First-principles data

compound, symmetry, method, plasma frequency [eV], rms Fermi velocity [×10⁵ m/s], resistivity times mean free path [×10⁻¹⁶ Ω m²], lowest plasma frequency [eV], highest plasma frequency [eV], resistivity times mean free path along best axis [×10⁻¹⁶ Ω m²]
CaNi2Al9, "I41/amd, No. 141", r2SCAN, 3.19, 4.36, 23.3, 2.98, 3.56, 18.8
La3MgAl2, P-3m1, r2SCAN, 1.97, 2.68, 38.5, 1.79, 2.05, 37.5